First-principles data

With EV93, we obtain for Ag2PdCoF6 (P-1) (remark: other calculations of this phase find no net moment) a magnetic moment of 3.0 μB/formula unit.
With r²SCAN+rVV10, we obtain for AgAu4Zn4Ga (P4/m) a magnetic moment of 0.00 μB/formula unit.
With r²SCAN, we obtain for NaAuO (I4/mmm) a magnetic moment of 0.00 μB/formula unit.
Calculations on Tl2Cr2USe6 (C2/m) with r²SCAN+rVV10 yield a magnetic moment of 8.00 μB/formula unit.